DFT results

| Formula | Symmetry | System | Functional | Remark | Result |
|---|---|---|---|---|---|
| Cr₂NaK₃Cl₉ | P3̄m1 | - | r2SCAN+U+rVV10 | - | magnetisation 0.22 T |
| BeHgCdTe3 | Imm2 | - | revPBE0 | - | lowest optical phonon at the zone centre (negative if imaginary) 28.10 cm⁻¹ |
| V2Ni | Fmmm | - | HSE06 hybrid DFT | - | bulk modulus 218 GPa |
| SnGe₃C₂ | Cm | at 8 GPa | PBEsol+SOC | - | density of states within about 0.2 eV of the Fermi level 0.259 states/eV per atom |
| SrBi2O6 | P63/mcm | (10-12) surface, ending in O over O and Bi, from the bulk band edges | r2SCAN meta-GGA | - | surface electron affinity 5.85 eV |
| Ni₅Pt₆Si | Cmmm | - | DFT (PBEsol) | without LO-TO splitting | highest zone-center phonon frequency 301 cm-1 |
| IrBi₂AgO₈ | Cmmm | - | r2SCAN meta-GGA | - | shear modulus 47.0 GPa; Young's modulus 126 GPa; Poisson ratio 0.34; density 8.82 g/cm³; hydrostatic bulk modulus 128 GPa; universal anisotropy index 3.5 |
| Al₄GaZn₃La₂ | P4̄m2 | - | r2SCAN meta-GGA | - | bulk modulus 78 GPa |